DFT results

compound & theory & remark & work per unit area to separate the interface into two free surfaces [J m⁻²] \\
\hline
film of R-3m antimony(0001) on R-3m NaScO2(10-14) & r²SCAN+rVV10 & this method failed a lab check: work of separation & 0.31 \\